Computed values

Calculations on trigonal cesium rubidium hafnium fluoride (CsRbHfF6) (P-31c) with r2SCAN shifted to the HSE06 gap yield a threshold energy for direct absorption of 1 per micrometer of 9.00 eV, a computed E_onset − Eg of 0.26 eV, a threshold energy for direct absorption of 10 per micrometer of 10.02 eV, an α at 589 nm (direct transitions only) of 0.00 per μm and a photovoltaic efficiency limit of a 0.5 μm film from direct optical transitions of 0.0 %. With r2SCAN+rVV10, we obtain for alumohydrocalcite (CaAl2(CO3)2(OH)4·4H2O) a stiffness matrix element C11 of 172 GPa, a stiffness matrix element C12 of 19.7 GPa, a stiffness matrix element C13 of 39.9 GPa, a stiffness matrix element C22 of 57.3 GPa, a stiffness matrix element C23 of 44.6 GPa and a stiffness matrix element C33 of 134 GPa. Calculations on neutral scandium on the thallium site (Sc_Tl) in rhombohedral sodium scandium thallium chloride (Na2ScTlCl6) (R3) (40-atom simulation cell) with DFT-PBEsol yield a net μ_spin per cell of 2 μ_B and a largest local magnetic moment (spin contribution) of 0.635 μ_B. With DFT (r2SCAN), we obtain for monoclinic Al(SO4)F (C2/c) a stiffness matrix element C11 of 122 GPa, a stiffness matrix element C12 of 82.6 GPa, a stiffness matrix element C13 of 49.7 GPa, a stiffness matrix element C22 of 157 GPa, a stiffness matrix element C23 of 46.4 GPa and a stiffness matrix element C33 of 205 GPa.